Simulation summary

We ran r²SCAN on tetragonal Sc<sub>4</sub>CSb<sub>2</sub> (space group #139) and found that its net magnetic moment is 0.17 μB per atom.

When trigonal ZrTaSTe<sub>3</sub> (space group #156) (+3% biaxial strain parallel to (0001)) is calculated with r²SCAN+rVV10, the calculated band gap is 0.00 eV.

We ran r²SCAN with HSE06 band edges on C incorporated on the N sublattice (C<sub>N</sub>) in sodalite-type Mg<sub>4</sub>P<sub>6</sub>N<sub>12</sub>S and found that its zero phonon line (electron capture at charge 0) is 3.67 eV, its relaxation energy (electron capture at charge 0) is 0.83 eV, its mean phonon energy (electron capture at charge 0) is 98 meV, its lower bound on the Huang Rhys factor (electron capture at charge 0) is 8.5, its classical barrier to nonradiative capture (electron capture at charge 0) is 2.41 eV and its emission peak if radiative (electron capture at charge 0) is 2.83 eV.

We ran r²SCAN on a Nb contact on AlAs(001) and found that its interface energy is 0.63 J/m².